Calculated properties

formula	symmetry	case	observed	theory	result
Ag3AuIn2	Cmmm	-	-	DFT-r2SCAN	Ag 4d orbital occupancy per atom 9.8; Ag 4d-band center vs. EF (occupied states) -5.15 eV; Au 5d orbital occupancy per atom 9.7; Au 5d-band center vs. EF (occupied states) -4.81 eV; In 5s orbital occupancy per atom 1.3; In 5s-band center vs. EF (occupied states) -5.87 eV
L11 CoPt	#166	-	CoPt (tetragonal, P4/mmm): saturation moment per atom 1.18 μB (low temperature)	DFT-r2SCAN	net magnetization 1.12 μB per atom
YPdIn2	#63	-	-	DFT-r2SCAN	EFG Vzz (Y) 4.90 ×10²¹ V/m²; Y quadrupolar asymmetry parameter ηQ 0.87; EFG Vzz (Pd) 3.19 ×10²¹ V/m²; Pd quadrupolar asymmetry parameter ηQ 0.82; unsigned quadrupole coupling constant (QCC) of Pd 50.9 MHz; max. NQR freq. (Pd) 13.9 MHz
BiGaAl2Se6	#15	-	-	r²SCAN and r²SCAN+rVV10	static dielectric constant ε0 12.8
NbP	#62	-	-	PBEsol+DMFT	maximum long-time d-shell magnetic moment in the paramagnetic phase 0.066 Bohr magnetons; max. instantaneous d moment 1.713 Bohr magnetons; quasiparticle mass renormalization 1.085
KTlHgS2	P2/c	-	-	r²SCAN+rVV10 shifted to the HSE06 gap	refractive index n (λ → ∞) 2.39; electronic part of the relative permittivity (εel) 5.70; real refractive index (589 nm) 2.63; long-wavelength birefringence 0.184; birefringence Δn at 589 nm 0.202; photon energy at which the direct absorption coefficient reaches 1 μm⁻¹ 2.52 eV
PbTe	#194	+1.6% axial strain in the [11-20] direction	-	GFN1-xTB (tight binding)	lowest zone-centre optic mode frequency (negative when imaginary) 57.06 cm⁻¹
Sc4C2SbSe	#187	-	-	DFT-r2SCAN	real permittivity ε′ at 633 nm 8.4; imaginary part of the dielectric function at 633 nm 11
Gd2Cu2Cd	#127	(110)-oriented surface, top layer a half layer of Cd, then Gd	-	DFT-r2SCAN	direction-averaged surface stress (tensile positive) 0.5 N/m
Y2Au4Ga5	#69	-	-	DFT-r2SCAN	Fermi-level density of states 0.30 per eV per atom
MgNiSn2O6	#146	-	-	DFT-PBEsol	maximum atom-resolved spin moment 1.570 Bohr magnetons
GaAlN2	#156	N-on-Al antisite defect, growth conditions giving the lowest defect formation energy	-	r²SCAN with HSE06 band edges	formation energy (EF = Eg/2) 9.10 eV